| crystal | symmetry | functional | result |
|---|---|---|---|
| KSn(C2O4)F | P21/c | r2SCAN+rVV10 | average Bader charge of K 0.89 e; average Bader charge of Sn 1.51 e; average Bader charge of C 1.73 e; average Bader charge of O -1.27 e; average Bader charge of F -0.79 e |
| monoclinic Au1 In3 Sn1 | C2/m | DFT (r2SCAN) | average Bader charge of Au -1.10 e; average Bader charge of In 0.30 e; average Bader charge of Sn 0.19 e |
| orthorhombic Cd1 K1 Sb1 | Pnma | r2SCAN+rVV10 | average Bader charge of K 0.75 e; average Bader charge of Cd 0.22 e; average Bader charge of Sb -0.97 e |
| CoSbAs | Pmn21 | DFT (r2SCAN) | average Bader charge of Co -0.01 e; average Bader charge of Sb 0.24 e; average Bader charge of As -0.23 e |
| trigonal Cr1 Er1 O6 Te1 | P-31c | r2SCAN+U | average Bader charge of Er 2.32 e; average Bader charge of Cr 1.89 e; average Bader charge of Te 3.44 e; average Bader charge of O -1.28 e |
| orthorhombic Nb3 Ni1 | Cmmm | DFT (r2SCAN) | average Bader charge of Nb 0.25 e; average Bader charge of Ni -0.75 e |
| trigonal O6 Sn1 Sr1 W1 | P-31c | DFT (r2SCAN) | average Bader charge of Sr 1.72 e; average Bader charge of Sn 2.59 e; average Bader charge of W 3.15 e; average Bader charge of O -1.24 e |
| tetragonal Ir5 Mo4 Nb1 | P4/mmm | DFT (r2SCAN) | average Bader charge of Nb 1.14 e; average Bader charge of Mo 0.87 e; average Bader charge of Ir -0.93 e |